| Compound | Symmetry | Functional | Result |
|---|---|---|---|
| cubic cesium iodide (CsI) | No. 225 | HSE06 | conventional cell volume (Z = 4) 482.0 Å³ |
| Rb4AuO | Cmcm | r2SCAN+rVV10 | conventional cell volume 978.5 Å³; number of atoms in the cell 24; volume per atom 40.77 Å³ |